Calculated properties

We ran r2SCAN+U on Ba2MnNbO6 in C2/c and found that its shear modulus is 85.0 GPa, its Young's modulus is 213 GPa, its Poisson ratio is 0.25, its density is 6.40 g/cm³, its hydrostatic bulk modulus is 142 GPa and its universal anisotropy index is 0.21. We ran DFT-r2SCAN on Ca9Pb3O2 in P-3m1 and found that its shear modulus is 41 GPa and its Young's modulus is 96 GPa.